Calculated properties

1. CoSn2 (cobalt distannide) in I4/mcm, #140: optB88-vdW volume of the unit cell (Z = 4) 223.6 Å³, volume per atom 18.64 Å³